Calculated properties

rhombohedral In5N4P [R3m], -1.5% uniaxial strain along [0001]
functional: r2SCAN+D4
average DOS within approximately ±0.2 eV of the Fermi level: 0.065 states/eV per atom
strain energy Es: 2.256 meV atom⁻¹
axial stress under uniaxial loading (tensile positive): -2.711 GPa

cubic Ti7TaN8 [Fm-3m], neutral missing Ta atom (VTa), Ta-rich
functional: r²SCAN
formation energy before relaxation: 2.31 eV
ΔM_tot: 0.0 μ_B

scheelite lanthanum niobate, interstitial La (La_i), in the growth that favours it most
functional: r2SCAN with HSE06 band edges
charge-state +3 formation energy (EF at the VB maximum): -5.50 eV
charge-state +2 formation energy (EF at the VB maximum): -2.00 eV

rhombohedral La2Mg2Zn15 [R-3m]
functional: r²SCAN
elastic stiffness C11: 158 GPa
elastic stiffness C12: 47.6 GPa
elastic stiffness C13: 38.8 GPa
elastic stiffness C33: 151 GPa
elastic stiffness C44: 52.9 GPa
elastic stiffness C14: -4.8 GPa

amorphous Al71P29 oxide
functional: r2SCAN+rVV10
remark: a learned potential made the glass
mass per unit volume: 2.86 g cm⁻³

monoclinic C2H8AuBrN4S2 [C2/c]
functional: r2SCAN+rVV10
effective mass of electrons at an angle of 3° to the crystallographic c axis: 0.44 m0
conduction-band effective mass 3° off the bc-plane normal: 6.6 m0
me* along b: 42 m0

orthorhombic Nb12MoAl3 [Pmmm]
functional: r²SCAN
interband ε2 at 3 eV: 17
interband ε2 at 5 eV: 12

orthorhombic Rb2Si3B2O10 [Fdd2]
functional: r²SCAN
mh* (∥ c): 8.1 m0
hole effective mass along [010]: 12 m0
hole effective mass along the a axis: 17 m0

orthorhombic cobalt digermanide (CoGe2) [Cmce]
functional: GGA-PBEsol
theoretical band-gap energy: 0.00 eV
measured: CoGe2 (phase not stated): band gap = 0 eV (metallic, no gap)

triclinic AlVO3 [P-1]
functional: r2SCAN+U
energy above the hull (EAH): 24 meV atom⁻¹
theoretical density: 4.48 g cm⁻³

tetragonal Hf2Al [I4/mcm]
functional: PBEsol with spin–orbit coupling
ħω_ph at 50% of cumulative ρ(77 K): 9.7 meV

orthorhombic BaPdPuSe3 [Cmcm]
functional: r2SCAN+rVV10
volume per atom: 25.8 Å³/atom

cubic cadmium polonide (CdPo) [F-43m]
functional: r²SCAN
magnetic moment per atom: 0.00 μB per atom

monoclinic Li6Ho(BO3)3 [P21/c], missing O atom (VO), site 4e at 0.41 0.55 0.32
functional: r2SCAN with HSE06 band edges
remark: 4f levels left out
double donor level (+2/+1) above Ev: 3.02 eV
double donor level (+2/+1) below Ec: 3.57 eV
donor level (+1/0) above Ev: 3.38 eV
donor level (+1/0) below Ec: 3.21 eV
acceptor level (0/-1) above Ev: 6.12 eV
acceptor level (0/-1) below Ec: 0.47 eV

W2Se2STe [Cm]
functional: SCAN
remark: doubtful: it includes the strain energy of another functional's geometry
mixing enthalpy with respect to Imm2 W2S3Te and Imm2 W2Se3Te: 7.642 meV atom⁻¹

Cs2NpSnTe4 [P2/m]
functional: r2SCAN+rVV10
theoretical band-gap energy: 0.27 eV